DFT results

Task: estimate the r²SCAN result for a sulfur interstitial defect (S_i) in Ga4Mg8Sr (I4/mmm).
Answer: binding energy of one added S atom 2.29 eV, volume that one added S atom takes up 22.3 Å³ and change of the cell's net moment with one S atom added 0.00 μB